Simulation summary

[HSE] Zn₂Ta₂VO₈ (C2/c): size of the largest magnetic moment inside any vanadium atomic sphere = 2.21 Bohr magnetons
[HSE] Mg₁₄NiMnO₁₆ (P4/mmm): size of the largest magnetic moment inside any manganese atomic sphere = 4.15 Bohr magnetons, size of the largest magnetic moment inside any nickel atomic sphere = 1.69 Bohr magnetons